First-principles data

| Compound | Symmetry | Method | Remark | Magnetic moment [μB per formula unit] |
|---|---|---|---|---|
| nickeline (nickel monoarsenide) | P63/mmc, no. 194 | DFT (r2SCAN) | - | 0.00 |
| MnO6PdPt2 | Cmmm, no. 65 | HISS | not the ground state | 5.0 |